Calculated properties

| crystal | symmetry | theory | conventional cell volume [Å³] | number of formula units Z | volume per atom [Å³] |
|---|---|---|---|---|---|
| TaVCo2 | P21/m | DFT-r2SCAN | 103.6 | 2 | 12.95 |